Calculations on manganese zirconium oxide (Mn5ZrO8) [C2221] with r2SCAN yield a unit cell volume (56 atoms) of 656.9 Å³ and a volume per atom of 11.73 Å³.